Simulation summary

| Formula | Space group | Method | Size of the spin moment per neptunium atom with spin-orbit interaction included [μB] | Total spin moment M_spin with spin–orbit coupling (SOC) [μB per formula unit] |
|---|---|---|---|---|
| NpSrKO₄ | I4mm | r²SCAN | 1.62 | 1.91 |